DFT results

With phonons alone in r2SCAN, at 300 K, we obtain for Sc3SiSe2 [P-3m1] (spin-orbit: if heavy) a resistivity due to phonon scattering at room temperature, calculated with the r2SCAN functional and any correction for spin-orbit interaction of 28.00 μΩ cm and an electronic mean free path ℓ at room temperature from r²SCAN, with any spin–orbit coupling correction included of 7.2 nm.